Computed values

| Formula | Space group | Theory | Result |
|---|---|---|---|
| Ga₃CuCe | I4mm | r2SCAN meta-GGA | distance to the convex hull 0.0 meV per atom; E_coh per atom 3.84 eV atom⁻¹; electronic DOS g(E_F) 0.42 per eV per atom; Sommerfeld constant without mass enhancement 5.00 mJ/(mol K²); density 7.37 g/cm^3 |
| Au₂PtBa₆P | R3 | r2SCAN meta-GGA | distance to the convex hull 81 meV per atom; E_coh per atom 3.58 eV atom⁻¹; electronic DOS g(E_F) 0.92 per eV per atom; Sommerfeld constant without mass enhancement 21.6 mJ/(mol K²); density 5.65 g/cm^3; formation enthalpy with spin-orbit coupling -0.751 eV atom⁻¹ |
| CrZn12 | I4/mmm | r2SCAN meta-GGA | distance to the convex hull 64 meV per atom; E_coh per atom 1.59 eV atom⁻¹; electronic DOS g(E_F) 0.21 per eV per atom; Sommerfeld constant without mass enhancement 6.5 mJ/(mol K²); density 7.35 g/cm^3 |
| Pd₅Se₄ | P2₁/c | r2SCAN meta-GGA | distance to the convex hull 31 meV per atom; E_coh per atom 3.73 eV atom⁻¹; electronic DOS g(E_F) 0.39 per eV per atom; Sommerfeld constant without mass enhancement 8.19 mJ/(mol K²); density 8.32 g/cm^3 |